Calculated properties

Compound & Symmetry & Case & Theory & Result \\
\hline
Fe2RhO & P3m1 & - & r2SCAN & Fe 3d orbital occupancy per atom 6.3; centre of gravity of the occupied Fe 3d states with respect to the Fermi energy -3.66 eV; Rh 4d orbital occupancy per atom 8.4; centre of gravity of the occupied Rh 4d states with respect to the Fermi energy -2.86 eV; O 2p orbital occupancy per atom 5.1; centre of gravity of the occupied O 2p states with respect to the Fermi energy -5.54 eV \\
BaCaAl₄O₈ & P3̄1m & electrons & HSE06 with spin–orbit coupling & Seebeck coefficient α for a doping density of 1e+18/cm³ at 600 K -465 μV K⁻¹; Seebeck coefficient α for a doping density of 1e+19/cm³ at 600 K -270 μV K⁻¹; Seebeck coefficient α for a doping density of 1e+20/cm³ at 600 K -103 μV K⁻¹ \\
La₃Rh₈Au & R3̄m & - & r2SCAN & Au 5d orbital occupancy per atom 9.5; centre of gravity of the occupied Au 5d states with respect to the Fermi energy -5.07 eV \\
Ba₃Y₂O₅Cl₂ & I4/mmm & - & r2SCAN & E_hull 0.0 meV per atom; cohesive energy of the solid 5.92 eV/atom; ρ_calc 5.05 g/cm³ \\